Computed values

| Formula | Symmetry | Theory | Result |
|---|---|---|---|
| Pb2Zn3S3Te2 | R3m | SG4 | volume of the unit cell (hexagonal axes, Z = 3) 820.5 Å³ |
| RbAuO2 | Cmcm | DFT (r2SCAN) | volume of the unit cell (16 atoms) 346.2 Å³; volume per atom 21.64 Å³ |